Calculated properties

With MACE-MPA-0 (machine-learned potential), we obtain for Ca2Nb2O7 (C2/m) a conventional cell volume (22 atoms) of 366.8 Å³.